DFT results

Ca2Sn [Pnma], holes
functional: HSE06+SOC
Seebeck coefficient at 600 K and a carrier concentration of 1e+18 cm⁻³: 166 μV/K
Seebeck coefficient at 600 K and a carrier concentration of 1e+19 cm⁻³: 282 μV/K
Seebeck coefficient at 600 K and a carrier concentration of 1e+20 cm⁻³: 122 μV/K

InIrRhZr [I-4m2, no. 119]
functional: r2SCAN
zz component of the In electric-field-gradient tensor in its principal axis system: 0.76 ×10²¹ V/m²
EFG asymmetry parameter η at the In site: 0.00
magnitude of e²qQ/h at the In site: 14.2 MHz
max. NQR freq. (In): 2.37 MHz